First-principles data

Mg2Zn3 (Cmce) was studied in r2SCAN meta-GGA, where its product of resistivity and electron mean free path along the least favourable axis equals 25.0 ×10⁻¹⁶ Ω m².
Cr2AlC (R3m) was studied in r2SCAN meta-GGA, where its net spin moment equals 0.0 Bohr magnetons per atom.